DFT results

[r2SCAN] NiCu4Zn3 [Immm, No. 71]: hull distance = 4 meV atom⁻¹, E_coh = 3.21 eV per atom, total density of states (TDOS) at EF = 0.25 per eV per atom, unrenormalised electronic heat capacity coefficient = 4.80 mJ/(mol K²), theoretical density = 8.84 g/cm³
[r2SCAN] MnAu5Zn4 [P4/mmm]: hull distance = 11 meV atom⁻¹, E_coh = 2.87 eV per atom, total density of states (TDOS) at EF = 0.28 per eV per atom, unrenormalised electronic heat capacity coefficient = 6.5 mJ/(mol K²), theoretical density = 13.68 g/cm³, formation energy E_f calculated with spin–orbit coupling (SOC) = -0.252 eV per atom
[r2SCAN] ZrCuAu [P-6m2, No. 187]: hull distance = 55 meV atom⁻¹, E_coh = 4.73 eV per atom, total density of states (TDOS) at EF = 0.59 per eV per atom, unrenormalised electronic heat capacity coefficient = 4.17 mJ/(mol K²), theoretical density = 11.51 g/cm³, formation energy E_f calculated with spin–orbit coupling (SOC) = -0.420 eV per atom
[r2SCAN] Mg2ZrRh2 [Cmmm, No. 65]: hull distance = 92 meV atom⁻¹, E_coh = 4.59 eV per atom, total density of states (TDOS) at EF = 0.42 per eV per atom, unrenormalised electronic heat capacity coefficient = 4.95 mJ/(mol K²), theoretical density = 6.15 g/cm³